[DFT-r2SCAN] ScAu4Si2 (space group Cmmm): main component V_zz of the EFG tensor at Sc = -0.95 ×10²¹ V/m², Sc quadrupolar asymmetry parameter η_Q = 0.14, absolute value of the nuclear quadrupole coupling constant of scandium = 5.03 MHz, Sc NQR frequency ν_NQR (highest line) = 1.08 MHz, main component V_zz of the EFG tensor at Si = -1.06 ×10²¹ V/m²